Calculated properties

formula, symmetry, system, theory, result
Au(111)/CuAl2-structured Mo2B(101) interface, -, -, r2SCAN+rVV10, work of separation 3.17 J/m²; contact angle 0 degrees; spacing 2.05 Å
monoclinic GaPSe4, P2_1/c, -, r2SCAN+rVV10, electron mass within layers 1.0 m_e; electron density of states mass 1.5 m_e; effective density of conduction states at 300 K 4.5e+19 per cm³; distance to the next conduction band 0.06 eV; hole mass 1.1 m_e; hole mass within layers 0.99 m_e
BaTiAs2, Cmcm, -, r2SCAN+rVV10, formation energy -1.15 eV/atom
rhombohedral Pd6BP, R-3, -, HSE06, calculated band gap 0.00 eV
Sc2O3(110) (Ia-3) covered by PdTe(10-10) (P6_3/mmc), -, -, r2SCAN+rVV10, shortest distance across 2.03 Å; interface dipole 0.87 eV
monoclinic Bi3ScO6, P2_1/c, -, SevenNet-l3i5 (machine-learned potential), bulk modulus 116 GPa
AgTaW2Mo4, P4/mmm, -, r2SCAN, resistivity at 300 K 24.8 μΩ cm
trigonal ordered In0.5Al1.5NAs, P3m1, at 20 GPa, PBEsol, volume 15.0 Å³/atom